According to HSE06 hybrid DFT, CaLiN [Pnma] has a computed least direct gap of 2.43 eV.

At the HSE06 hybrid DFT level, Ga$_2$InAsP$_2$ [C2] shows a computed least direct gap of 1.76 eV.

At the HSE06 hybrid DFT level, Cs$_6$OTe$_2$ [Fm-3m] shows a computed least direct gap of 2.57 eV.

According to HSE06 hybrid DFT, Ba$_2$SbAs [P31m] has a computed least direct gap of 1.07 eV.